Computed values

CdFeI<sub>4</sub> (I-4) | r2SCAN+U+rVV10 | electron effective mass 13.00 m₀